Formula  Symmetry  Case  Theory  Remark  Result
tetragonal NaLiSe  P4/nmm  -  PET-OMat-S+D3(BJ) (machine-learned potential)  without LO-TO splitting  highest Γ-point phonon frequency 422 cm^-1
paraelectric hexagonal YMnO3  P63/mmc  (10-11) surface, ending in half a plane of Y over 2 O, from the bulk band edges  r²SCAN+U  -  E_vac − E_VBM 3.96 eV
monoclinic HfTiPd4  C2/m  -  r2SCAN  -  nearest-neighbour bond length d(Hf–Pd) 2.73 Å; nearest-neighbour bond length d(Ti–Pd) 2.73 Å
orthorhombic lead palladium oxide  Imma  -  r²SCAN with spin–orbit coupling  The undoped crystal's own electrons and holes change the coefficient by 10 μV/K or more up to 10¹⁹ per cm³ at 300 K, up to 10²⁰ at 600 K and up to 10²⁰ at 900 K, and the second set's often at heavier doping and lower temperature too. Those values hang on the overlap, and on giving electrons and holes the same relaxation time. r2SCAN can close a real gap. HSE06 gives these bands a gap of 0.94 eV  undoped thermopower at room temperature with ∇T along c 28 μV K⁻¹; undoped thermopower at 600 K with ∇T along c 18 μV K⁻¹; undoped thermopower at 900 K with ∇T along c 15 μV K⁻¹
tetragonal Rb2VI2Cl4  I4/mmm  -  r²SCAN+U+rVV10  -  electron effective mass in the ab plane 2.6 m_0; electron m* (∥ c) 3.0 m_0
tetragonal WNi9Si2  P4/mmm  -  r2SCAN  -  Vzz(W) 11.3 ×10²¹ V/m²; W quadrupolar asymmetry parameter ηQ 0.00; Vzz(Si) 0.27 ×10²¹ V/m²; Si quadrupolar asymmetry parameter ηQ 0.00
amorphous indium tin zirconium oxide (In0.66Sn0.23Zr0.11O1.67)  -  -  r²SCAN+rVV10  a learned potential made the glass  harmonic lattice specific heat CV at 100 K 0.164 kJ/(kg K); harmonic lattice specific heat CV at 150 K 0.241 kJ/(kg K); harmonic lattice specific heat CV at 200 K 0.299 kJ/(kg K); harmonic lattice specific heat CV at 250 K 0.342 kJ/(kg K); harmonic lattice specific heat CV at room temperature 0.372 kJ/(kg K); harmonic lattice specific heat CV at 400 K 0.410 kJ/(kg K)
B4C(010) with a SrSe(100) overlayer  -  -  r²SCAN+rVV10  -  shortest interatomic distance across the interface 2.12 Å